Computed values

We ran PBEsol + SOC on ScIr₃B (space group Pm-3m, No. 221) and found that its superconducting gap parameter Δ is 0.023 meV, its London penetration depth λ_L is 57 nm, its coherence length ξ is 3000 nm, its phonon-enhanced Sommerfeld coefficient is 7.0 mJ/(K² mol of formula units), its spin-summed density of states at the Fermi energy is 0.44 per eV per atom and its plasma energy ħω_p is 4.0 eV.
When Zr₃AlO (space group Cmcm, No. 63) is calculated with r2SCAN, the superconducting gap parameter Δ is 0.070 meV, the London penetration depth λ_L is 65 nm, the coherence length ξ is 900 nm, the phonon-enhanced Sommerfeld coefficient is 7.9 mJ/(K² mol of formula units), the spin-summed density of states at the Fermi energy is 0.48 per eV per atom and the plasma energy ħω_p is 3.6 eV.
We ran PBEsol + SOC on ZrTa₂N (space group P4/nmm, No. 129) and found that its superconducting gap parameter Δ is 0.15 meV, its superconducting gap spread is 58 %, its London penetration depth λ_L is 56 nm, its coherence length ξ is 400 nm, its phonon-enhanced Sommerfeld coefficient is 8.6 mJ/(K² mol of formula units) and its spin-summed density of states at the Fermi energy is 0.62 per eV per atom.
When Ca₄PtGa₃ (space group Pmm2, No. 25) is calculated with PBEsol + SOC, the superconducting gap parameter Δ is 0.028 meV, the London penetration depth λ_L is 69 nm, the coherence length ξ is 2200 nm, the phonon-enhanced Sommerfeld coefficient is 17 mJ/(K² mol of formula units), the spin-summed density of states at the Fermi energy is 0.64 per eV per atom and the plasma energy ħω_p is 3.4 eV.
When BaPtAs₂ (space group Cmcm, No. 63) is calculated with PBEsol + SOC, the superconducting gap parameter Δ is 0.14 meV, the superconducting gap spread is 66 %, the London penetration depth λ_L is 66 nm, the coherence length ξ is 570 nm, the phonon-enhanced Sommerfeld coefficient is 4.7 mJ/(K² mol of formula units) and the spin-summed density of states at the Fermi energy is 0.33 per eV per atom.
We ran r2SCAN on LaPdSb2 (space group P4/nmm) and found that its superconducting gap parameter Δ is 1.3 meV, its superconducting gap spread is 55 %, its London penetration depth λ_L is 85 nm, its coherence length ξ is 28 nm, its phonon-enhanced Sommerfeld coefficient is 18 mJ/(K² mol of formula units) and its spin-summed density of states at the Fermi energy is 0.74 per eV per atom.
We ran r2SCAN on SrPt2 (space group Fd-3m) and found that its superconducting gap parameter Δ is 0.18 meV, its superconducting gap spread is 68 %, its London penetration depth λ_L is 54 nm, its coherence length ξ is 350 nm, its phonon-enhanced Sommerfeld coefficient is 7.8 mJ/(K² mol of formula units) and its spin-summed density of states at the Fermi energy is 0.72 per eV per atom.
When TiTa5Ir2 (space group P-4m2) is calculated with r2SCAN, the superconducting gap parameter Δ is 0.017 meV, the London penetration depth λ_L is 59 nm, the coherence length ξ is 3800 nm, the phonon-enhanced Sommerfeld coefficient is 14 mJ/(K² mol of formula units), the spin-summed density of states at the Fermi energy is 0.55 per eV per atom and the plasma energy ħω_p is 3.9 eV.
We ran r2SCAN on Zr₅AlSn₃ (space group P6₃/mcm, No. 193) and found that its superconducting gap parameter Δ is 0.12 meV, its London penetration depth λ_L is 86 nm, its coherence length ξ is 350 nm, its phonon-enhanced Sommerfeld coefficient is 21 mJ/(K² mol of formula units), its spin-summed density of states at the Fermi energy is 0.67 per eV per atom and its plasma energy ħω_p is 2.8 eV.
We ran r2SCAN on CaNiGe₂ (space group Cmcm, No. 63) and found that its superconducting gap parameter Δ is 0.068 meV, its London penetration depth λ_L is 48 nm, its coherence length ξ is 1400 nm, its phonon-enhanced Sommerfeld coefficient is 5.7 mJ/(K² mol of formula units), its spin-summed density of states at the Fermi energy is 0.42 per eV per atom and its plasma energy ħω_p is 4.9 eV.
When YB (space group R-3m) is calculated with r2SCAN, the superconducting gap parameter Δ is 0.65 meV, the superconducting gap spread is 88 %, the London penetration depth λ_L is 61 nm, the coherence length ξ is 68 nm, the phonon-enhanced Sommerfeld coefficient is 7.4 mJ/(K² mol of formula units) and the spin-summed density of states at the Fermi energy is 0.95 per eV per atom.
We ran r2SCAN on YSc6S8 (space group Fm-3m) and found that its superconducting gap parameter Δ is 0.10 meV, its London penetration depth λ_L is 53 nm, its coherence length ξ is 870 nm, its phonon-enhanced Sommerfeld coefficient is 19 mJ/(K² mol of formula units), its spin-summed density of states at the Fermi energy is 0.37 per eV per atom and its plasma energy ħω_p is 4.4 eV.
When NaZr₂AsTe₂ (space group R-3m, No. 166) is calculated with PBEsol + SOC, the superconducting gap parameter Δ is 0.077 meV, the London penetration depth λ_L is 84 nm, the coherence length ξ is 900 nm, the phonon-enhanced Sommerfeld coefficient is 6.7 mJ/(K² mol of formula units), the spin-summed density of states at the Fermi energy is 0.33 per eV per atom and the plasma energy ħω_p is 2.8 eV.
When Th₂Pd (space group I4/mcm, No. 140) is calculated with r2SCAN, the superconducting gap parameter Δ is 0.28 meV, the superconducting gap spread is 40 %, the London penetration depth λ_L is 66 nm, the coherence length ξ is 180 nm, the phonon-enhanced Sommerfeld coefficient is 11 mJ/(K² mol of formula units) and the spin-summed density of states at the Fermi energy is 0.92 per eV per atom.
When Ta2Ge (space group I4/mcm) is calculated with r2SCAN, the superconducting gap parameter Δ is 0.51 meV, the superconducting gap spread is 68 %, the London penetration depth λ_L is 68 nm, the coherence length ξ is 97 nm, the phonon-enhanced Sommerfeld coefficient is 6.9 mJ/(K² mol of formula units) and the spin-summed density of states at the Fermi energy is 0.58 per eV per atom.
When BaCuIn₂Sn (space group I4mm, No. 107) is calculated with PBEsol + SOC, the superconducting gap parameter Δ is 0.029 meV, the London penetration depth λ_L is 50 nm, the coherence length ξ is 3800 nm, the phonon-enhanced Sommerfeld coefficient is 6.6 mJ/(K² mol of formula units), the spin-summed density of states at the Fermi energy is 0.40 per eV per atom and the plasma energy ħω_p is 4.7 eV.
We ran PBEsol + SOC on ThCo (space group Cmcm) and found that its superconducting gap parameter Δ is 0.035 meV, its London penetration depth λ_L is 47 nm, its coherence length ξ is 2200 nm, its phonon-enhanced Sommerfeld coefficient is 4.6 mJ/(K² mol of formula units), its spin-summed density of states at the Fermi energy is 0.69 per eV per atom and its plasma energy ħω_p is 5.0 eV.